Computed values

| Crystal | Space group | Theory | Volume of the conventional unit cell [Å³] | Number of formula units Z |
|---|---|---|---|---|
| HfPt2 | Cmcm | r2SCAN meta-GGA | 206.2 | 4 |